Computed values

When a freestanding sheet of InClBr2 (space group #1) (1-layer-thick film) is calculated with r²SCAN+D3(BJ), the energy of cleavage is 0.17 J m-2.
When a freestanding sheet of Sn4GeS4Se6 (space group #8) (2L) is calculated with rVV10, the energy of cleavage is 0.40 J m-2.
We ran rVV10 on a freestanding sheet of TeSe2 (space group #5) (5L) and found that its energy of cleavage is 0.54 J m-2.
When a freestanding sheet of Hf3TiS4Se4 (space group #8) (2L) is calculated with HSE06+D3, the energy of cleavage is 0.24 J m-2.
When a freestanding sheet of InSnCrF6 (space group #143) (1-layer-thick film) is calculated with r²SCAN+rVV10 (remark: doubtful), the energy of cleavage is 0.38 J m-2.
We ran MACE-MPA-0+D3(BJ) (machine-learned potential) on a freestanding sheet of NbSe2IBr (space group #2) (1-layer-thick film) and found that its energy of cleavage is 0.43 J m-2.
When a freestanding sheet of 1T-CaI2 (2L) is calculated with r²SCAN+D3(BJ), the energy of cleavage is 0.17 J m-2.
When a sheet of MnFeS2 (space group P-4m2) (1 layer) is calculated with rVV10 (remark: doubtful), the energy of cleavage is 0.42 J m-2.
When a freestanding sheet of Pt4S3Se5 (space group #8) (2L) is calculated with r²SCAN+D3(BJ)-ATM, the energy of cleavage is 0.34 J m-2.
We ran HSE06+D3 on a freestanding sheet of BiInSb2Se6 (space group #8) (2L) and found that its energy of cleavage is 0.24 J m-2.
When a freestanding sheet of AlB3N2P2 (space group #8) (2L) is calculated with SevenNet-0+D3(BJ) (machine-learned potential), the energy of cleavage is 0.71 J m-2.
We ran r²SCAN+D3(BJ) on a sheet of In2S3 (space group Pbam) (2 layers) and found that its energy of cleavage is 0.38 J m-2.
When a freestanding sheet of NiO2 (space group #186) (2L) is calculated with PET-MAD-S 1.6+D3(BJ) (machine-learned potential), the energy of cleavage is 0.32 J m-2.
When a freestanding sheet of Sb2SSeTe (space group #8) (2L) is calculated with rVV10, the energy of cleavage is 0.42 J m-2.
We ran r²SCAN+D3(BJ) on a sheet of Sb6S3Se2Te4 (space group Cm) (1 layer) and found that its energy of cleavage is 0.29 J m-2.
We ran PET-MAD-S 1.6+D3(BJ) (machine-learned potential) on a freestanding sheet of Bi2O2ClBr (space group #99) (2L) and found that its energy of cleavage is 0.40 J m-2.